{"formula": "Ba₃Pt₇Au₂", "sg": "R3̄m", "xc": "r2SCAN meta-GGA", "formation energy [eV/atom]": -0.7}